crystal & space group & system & theory & directionally averaged κ_L at room temperature from the r2SCAN phonon BTE with one element's mass altered [W/(m K)] & lattice thermal conductivity along the most conductive direction at room temperature (BTE, r2SCAN, atomic mass of one element changed) [W/(m K)] & smallest principal component of the lattice thermal conductivity tensor at room temperature from the Boltzmann transport equation with r²SCAN and a modified mass for one element [W/(m K)] & κ_lat anisotropy ratio (max/min) at room temperature from the r2SCAN phonon BTE with mass substitution on a single element & mean phonon thermal conductivity of the isotopically pure crystal at room temperature from the Boltzmann transport equation in r2SCAN, with the mass of one element altered [W/(m K)] & mean fractional linewidth ⟨Γ/ω⟩ at room temperature from the phonon BTE (r2SCAN, one element assigned a different mass) [%] \\
\hline
BaMgF4 & Cmc21, #36 & temperature: 300, mass of: Ba, mass: 40.1 & Boltzmann equation in r²SCAN, with Ba's mass set to 40.1 & 2.23 & 2.71 & 1.60 & 1.69 & 2.23 & 5.52 \\
4H-SnS2 & - & temperature: 300, mass of: Sn, mass: 207.2 & Boltzmann equation in r²SCAN+rVV10, with Sn's mass set to 207.2 & 10.25 & 14.59 & 1.58 & 9.22 & 10.66 & 1.86 \\